At the rev-vdW-DF2 level, a nanosheet of CNbSe2Ta (bilayer, parallel stacking, Se over Nb) shows a bilayer binding energy of 0.395 J/m2.